formula & space group & method & remark & total magnetic moment per atom [Bohr magnetons per atom] \\
\hline
Ti$_{2}$VCo intermetallic & F-43m & r²SCAN & - & 0.8 \\
chromium hydride (CrH$_{2}$) & Pnma & r²SCAN & - & 0.0 \\
barium titanium technetium oxide (Ba$_{3}$Ti$_{2}$Tc$_{2}$O$_{11}$) & Cmm2 & r²SCAN+U & - & 0.0 \\
calcium tungsten hydride (Ca$_{2}$WH$_{7}$) & C2/m & r²SCAN & - & 0.1 \\
TmOBr & P4/mmm & r²SCAN & 4f moments left out & 0.0 \\
Li$_{2}$GeF$_{6}$ & P321 & r²SCAN & - & 0.0 \\
SrNiO2 & Fd-3m & r²SCAN+U & - & 0.5 \\
HfTaO3(BO3) & R3 & GGA-PBE & - & 0.0 \\
Ra$_{2}$AcSbO$_{6}$ & R-3 & r²SCAN & - & 0.0 \\
rubidium chromium rhenium arsenide (RbCrRe$_{2}$As$_{3}$) & P2$_{1}$/m & r²SCAN+rVV10 & - & 0.0 \\
CrOCl & I4/m & r²SCAN+rVV10 & - & 1.0 \\
TaO$_{2}$Cl$_{2}$ & Cmmm & r²SCAN+rVV10 & - & 0.0 \\
SrLaFeSnO$_{6}$ & Pc & r²SCAN+U & - & 0.0 \\
Li$_{4}$BaCu$_{2}$ intermetallic & P4/mmm & r²SCAN & - & 0.0 \\
Rb3TlF6 & I4/mmm & r²SCAN & - & 0.0 \\
YScGe & P4/nmm & GGA-PBE & - & 0.0 \\